compound; space group; case; method; result
CuCd2(PO4)2; P-1, triclinic; -; r²SCAN and HSE06; highest polar LO phonon frequency 1141 1/cm
orthorhombic MgSiN2; Pna21; +2.25% biaxial strain in the (100) plane, other dimensions held; PET-OMAD-S (machine-learned potential); "total energy per atom referenced to zero strain 13.31 meV per atom; ⟨σ_∥⟩ (tension positive) 8.518 GPa"
Ti-Sn compound Ti3Sn; Pm-3m, cubic; ε_biax = +1.6% in the (001) plane; BEEF-vdW; min. optical phonon freq. at Γ (imag. as negative) 147.0 1/cm
TiVSe3 (titanium vanadium selenide); R-3, rhombohedral; -; r²SCAN + spin-orbit coupling; "μ_orb of Ti (spins ∥ c) -0.002 Bohr magnetons; μ_orb of V (spins ∥ c) -0.019 Bohr magnetons; orbital moment of Ti for a-axis magnetisation 0.001 Bohr magnetons; orbital moment of V for a-axis magnetisation -0.018 Bohr magnetons"
Lu-Sc-Ti-Co compound LuScTi4Co6; I4/mmm, tetragonal; P = 5 GPa; PBEsol; min. optical phonon freq. at Γ (imag. as negative) 85.02 1/cm
In2SnSe4 (indium tin selenide); P-42m, tetragonal; -; r²SCAN+rVV10 shifted to the HSE06 gap; "long-wavelength limit of the optical refractive index n_∞ 2.81; optical permittivity ε_opt 7.89; refractive index at a wavelength of 589 nm 3.56; Δn (long-wavelength limit) 0.194; birefringence Δn at 589 nm 1.352; direct absorption onset at α = 1 μm⁻¹ 1.54 eV"
Na2Co2MnO6; C2/m; -; r²SCAN+U; "convex hull distance ΔE_hull 0.0 meV per atom; calculated density 4.65 g cm⁻³"
In4Br7; R-3m; -; r²SCAN+rVV10 shifted to the HSE06 gap; "long-wavelength limit of the optical refractive index n_∞ 2.11; optical permittivity ε_opt 4.45; refractive index at a wavelength of 589 nm 2.23; Δn (long-wavelength limit) 0.113; birefringence Δn at 589 nm 0.161; Abbe's number 12"